| Compound | Space group | Functional | Remark | Result | measured |
|---|---|---|---|---|---|
| K4Sm3NpS8 | R-3m | r2SCAN+rVV10 | 4f levels left out | hull distance 0.0 meV atom⁻¹; calculated density 4.28 g/cm^3; μ_net without 4f moments 4 μB per formula unit; E_form (SOC) -2.095 eV per atom | - |
| RbZnScCl6 | P-31c | r2SCAN+rVV10 | - | hull distance 32 meV atom⁻¹; crystal binding energy relative to isolated atoms 3.73 eV per atom; calculated density 2.64 g/cm^3 | - |
| rhombohedral Ba₃LiO₆Os | No. 167 | r2SCAN meta-GGA | - | hull distance 0.0 meV atom⁻¹; crystal binding energy relative to isolated atoms 5.38 eV per atom; calculated density 6.81 g/cm^3; E_form (SOC) -2.393 eV per atom | - |
| NaLi4ReO6 | C2/m | r2SCAN meta-GGA | - | hull distance 25 meV atom⁻¹; crystal binding energy relative to isolated atoms 4.74 eV per atom; calculated density 4.95 g/cm^3; E_form (SOC) -2.068 eV per atom | - |
| C22H30CuN4O14S2 | P-1 | r2SCAN+rVV10 | - | hull distance 190 meV atom⁻¹; crystal binding energy relative to isolated atoms 4.70 eV per atom; calculated density 1.76 g/cm^3 | - |
| monoclinic Br₆CrCs₃ | No. 14 | r2SCAN+U+rVV10 | - | hull distance 56 meV atom⁻¹; calculated density 4.02 g/cm^3 | - |
| hexagonal CuKTe | No. 187 | r2SCAN+rVV10 | - | hull distance 10 meV atom⁻¹; crystal binding energy relative to isolated atoms 3.20 eV per atom; calculated density 4.53 g/cm^3; E_form (SOC) -0.672 eV per atom | - |
| orthorhombic cadmium diarsenide | No. 33 | r2SCAN+rVV10 | - | hull distance 24 meV atom⁻¹; crystal binding energy relative to isolated atoms 2.59 eV per atom; calculated density 5.37 g/cm^3 | CdAs2 (tetragonal, I4122): density = 5.88 g/cm³ |
| monoclinic Ag₂Cl₉PuRb₃ | No. 12 | r2SCAN+rVV10 | - | hull distance 25 meV atom⁻¹; crystal binding energy relative to isolated atoms 3.46 eV per atom; calculated density 3.96 g/cm^3; E_form (SOC) -1.841 eV per atom | - |
| tetragonal As₅Co₅Nb₄ | No. 82 | r2SCAN meta-GGA | - | hull distance 0.0 meV atom⁻¹; crystal binding energy relative to isolated atoms 5.05 eV per atom; calculated density 7.79 g/cm^3 | - |
| triclinic P₄RuSi₄ | No. 1 | r2SCAN meta-GGA | - | hull distance 0.0 meV atom⁻¹; crystal binding energy relative to isolated atoms 4.69 eV per atom; calculated density 3.70 g/cm^3 | - |
| tetragonal Ag₂AlGeS₄ | No. 82 | r2SCAN meta-GGA | - | hull distance 114 meV atom⁻¹; crystal binding energy relative to isolated atoms 3.62 eV per atom; calculated density 4.11 g/cm^3 | - |